PBE+D3 gives CrSb2 in Pnnm (remark: D3 may have made this false) a cell volume of 132.4 Å³ and a number of formula units Z of 2.